* potassium aluminate (KAlO2) (Fd-3m, No. 227): PET-OMat-S (machine-learned potential) volume of the unit cell (32 atoms) 525.1 Å³